the study of a defect in DD-RSH-CAM (with r2SCAN's lattice and size correction) predicts that Zr on the Ta site (Zr$_{Ta}$) in M'-type YTaO$_{4}$ has a defect's donor level by DD-RSH-CAM, below the conduction-band bottom of 5.11 eV, a defect's acceptor level by DD-RSH-CAM, above the valence-band top of 1.96 eV and a defect's deepest level by DD-RSH-CAM, from the nearer band edge of 1.96 eV.